Computed values

| Crystal | Symmetry | System | Method | Remark | Result |
|---|---|---|---|---|---|
| NiZr2S4 | Cm | temp. 300 K | r²SCAN | - | lattice thermal conductivity within one 100 nm grain (a) 3.2 W/(m K); lattice thermal conductivity within one 100 nm grain (b) 7.0 W/(m K); lattice thermal conductivity within one 100 nm grain (c) 5.0 W/(m K) |
| ScCuGe | P63/mmc | - | HSE06 | - | calculated band gap 0.00 eV |
| GeSiO4 | P222_1 | same cell size and shape as SnSiO4 | HSE06 | - | calculated smallest direct gap 5.644 eV |
| LiInAlBr5 | C2/c | - | r²SCAN+rVV10 | - | quadrupole coupling size (In) 160 MHz; highest NQR line (In) 26.4 MHz; field gradient Vzz (Al) -0.78 ×10²¹ V/m²; field gradient's asymmetry (Al) 0.41; quadrupole coupling size (Al) 2.77 MHz; highest NQR line (Al) 0.806 MHz |
| MnCo3Zn | Cmcm | - | r²SCAN | - | quadrupole coupling size (Zn) 0.598 MHz; highest NQR line (Zn) 0.179 MHz |
| CuAu-ordered CuInTe2 | - | - | r²SCAN + spin-orbit coupling | The undoped crystal's own electrons and holes change the coefficient by 10 μV/K or more up to 10¹⁸ per cm³ at 300 K, up to 10¹⁹ at 600 K and up to 10²⁰ at 900 K, and the second set's often at heavier doping and lower temperature too. Those values, of which some even have their sign reversed, hang on the gap, and on giving electrons and holes the same relaxation time. r2SCAN usually makes a gap too narrow. HSE06 gives these bands a gap of 0.63 eV | undoped Seebeck coefficient (a, 300 K) -262 μV/K; undoped Seebeck coefficient (a, 600 K) -157 μV/K; undoped Seebeck coefficient (a, 900 K) -122 μV/K; undoped Seebeck coefficient (c, 300 K) -239 μV/K; undoped Seebeck coefficient (c, 600 K) -134 μV/K; undoped Seebeck coefficient (c, 900 K) -103 μV/K |
| CaPt2Si | P6_222 | - | r²SCAN | - | density 9.86 g/cm³; energy above competing phases 12 meV/atom; cohesive energy 5.60 eV/atom; states at Fermi level 0.38 per eV per atom |
| Hf7ZrO16 | P1 | hafnium self-interstitial | HSE06 | - | transition level above valence band (+4/+3) 3.99 eV; transition level below conduction band (+4/+3) 1.92 eV; transition level above valence band (+1/0) 4.42 eV; transition level below conduction band (+1/0) 1.49 eV |
| K8TiP4 | Fd-3m | - | r²SCAN+rVV10 | - | electron density of states mass 1.5 m_e; effective density of conduction states at 300 K 4.8e+19 per cm³; distance to the next conduction band 0.46 eV; hole mass 2.1 m_e; hole density of states mass 5.8 m_e; effective density of valence states at 300 K 3.5e+20 per cm³ |
| HgNp2Cl6 | C2/m | - | r²SCAN+rVV10 | - | volume 32.5 Å³ per atom |
| Pr(SO4)(OH) | P2_1/c | temp. 300 K | r²SCAN | - | frequency below which heat is carried in 100 nm grains (50%) 61 cm-1; frequency below which heat is carried in 100 nm grains (90%) 177 cm-1 |
| CsEr3Se5 | Pnma | - | r²SCAN+rVV10 | - | mean Bader basin volume (Cs) 38.6 Å³; mean Bader basin volume (Er) 15.5 Å³; mean Bader basin volume (Se) 36.2 Å³ |
| TiNiCuIn | F-43m | - | r²SCAN | - | unscreened plasma energy of free electrons 3.23 eV; lowest plasmon 13.80 eV; interband onset 0.33 eV; sunlight absorbed by an opaque piece 49 %; daylight through a 10 nm film 28 %; mean interband ε2 from 800 to 2500 nm 33 |
| Pa2Os3Si | R-3m | - | r²SCAN | - | plasma frequency 3.02 eV; rms Fermi velocity 2.35 ×10⁵ m/s; resistivity times mean free path 15.0 ×10⁻¹⁶ Ω m²; lowest plasma frequency 2.58 eV; highest plasma frequency 3.75 eV; resistivity times mean free path along best axis 11.0 ×10⁻¹⁶ Ω m² |
| Hf6NiGa2 | P-62m | under uniaxial strain of -1.5% in the [0001] direction, other dimensions fixed | SOGGA | - | density of states within about 0.2 eV of the Fermi level 0.992 states/eV per atom; uniaxial stress, positive in tension -3.308 GPa |
| AgAlSn | F-43m | on the lattice of PtAlSn | r²SCAN | - | resistivity at 300 K 15.3 μΩ cm |